Computed values

At the r2SCAN+U level, Mn₃W(PO₄)₆ [R3] shows an elastic constant (C11) of 154 GPa, an elastic constant (C12) of 21.0 GPa, an elastic constant (C13) of 49.4 GPa, an elastic constant (C33) of 110 GPa, an elastic constant (C44) of 66.5 GPa and an elastic constant (C14) of -9.0 GPa.
According to r2SCAN+rVV10 shifted to the HSE06 gap, Eu₂TeI₂ [R3̄m] has a theoretical onset above band gap of 0.27 eV, an onset of direct absorption at 10 per μm of 2.24 eV, a direct absorption at 589 nm of 0.00 per μm and an efficiency of an ideal solar cell 0.5 μm thick by direct absorption of 15.2 %.
At the DFT-r2SCAN level, Yb2O2S [P-3m1] shows a mean on site force constant (Yb) of 204 N/m, a mean on site force constant (O) of 165 N/m and a mean on site force constant (S) of 114 N/m.
According to DFT-r2SCAN, a neutral vacancy on the N sublattice in La₆Pb₃N₂ [I4/mmm] (nitrogen-rich environment) has a formation energy of 3.17 eV.
According to DFT-r2SCAN, ordered W₀.₇₅Mo₀.₂₅ [I4/mmm] has a plasma energy of 7.5 eV, a root mean square Fermi speed of 0.90 ×10⁶ m/s, a coupling weighted logarithmic mean phonon energy of 20 meV, a coupling weighted root mean square phonon energy of 22 meV, a lambda times mean square phonon energy of 140 meV² and a phonon energy below which half of lambda lies of 20 meV.
According to DFT-r2SCAN, ordered NiGe₀.₁₂₅Si₀.₈₇₅ [P1̄] (at a temperature of 600 K) (remark: metallic, and in good metals electrons carry most of the heat; the lattice part leaves out scattering by electrons, so may be too high) has a lattice thermal conductivity within one 100 nm grain (a) of 3.2 W/(m K), a lattice thermal conductivity within one 100 nm grain (b) of 3.1 W/(m K) and a lattice thermal conductivity within one 100 nm grain (c) of 3.0 W/(m K).
At the GW (G₀W₀@r2SCAN) level, LiSr₂CoN₂ [P4₂/mnm] shows a theoretical least direct gap of 0.61 eV, a theoretical band gap with spin-orbit coupling of 0.61 eV, a distance between the two spins' valence tops of 0.50 eV, a distance between the two spins' conduction bottoms of 0.07 eV, a quasiparticle weight at valence top of 0.60 and a quasiparticle weight at conduction bottom of 0.76.
At the DFT-r2SCAN level, La₂MoTe₃O₁₂ [Pnma] shows a distance to the next valence band of 0.00 eV.
At the r2SCAN+rVV10 level, NbSn3S2Se6 [P2/m] shows a lattice constant a of 6.106 Å, a lattice constant b of 3.697 Å, a lattice constant c of 13.28 Å, a density of 5.468 g/cm³, a mean distance to the nearest neighbour of 2.608 Å and a β of the conventional cell of 90.11 °.
According to r2SCAN+rVV10, half-Heusler NdPdBi has a vibrational free energy (50 K) of 19 meV/atom, a vibrational free energy (100 K) of 12 meV/atom, a vibrational free energy (200 K) of -16 meV/atom, a vibrational free energy (298 K) of -55 meV/atom, a vibrational free energy (600 K) of -221 meV/atom and a vibrational free energy (1000 K) of -501 meV/atom.
At the DFT-HSE06 level, CoNi2Cd3 [P4/mmm] (on the lattice of CoNi2Ga3) (remark: without LO-TO splitting) shows a highest zone-center phonon of 325 cm-1.
At the DFT-r2SCAN level, MoPd₄Cu [Pmmm] shows an elastic constant (C44) of 74.9 GPa and an elastic constant (C66) of 113 GPa.
According to DFT-r2SCAN, YPdAg [I4mm] has a permittivity at 633 nm (ε1) of -2.4 and a permittivity at 633 nm (ε2) of 6.0.
At the DFT-r2SCAN level, LaPd₂Al₂ [I4/mmm] shows a plasma frequency of 5.42 eV, a rms Fermi velocity of 5.81 ×10⁵ m/s, a resistivity times mean free path of 10.2 ×10⁻¹⁶ Ω m², a lowest plasma frequency of 5.16 eV, a highest plasma frequency of 5.54 eV and a resistivity times mean free path along best axis of 9.44 ×10⁻¹⁶ Ω m².
At the DFT-r2SCAN level, Ba8O7 [Fm-3m] shows a spin polarisation of the current, negative for the minority spin of -1 %, a lowest plasma frequency of any direction of 2.46 eV, a highest plasma frequency of any direction of 2.46 eV, a resistivity times mean free path of 40.7 10⁻¹⁶ Ω m², a resistivity times mean free path, along the best axis of 40.7 10⁻¹⁶ Ω m² and a resistivity times mean free path, along the worst axis of 40.7 10⁻¹⁶ Ω m².
At the DFT-HSE06 level, Rb₃MgGe₂Br₉ [P3̄m1] shows a theoretical band gap of 2.51 eV.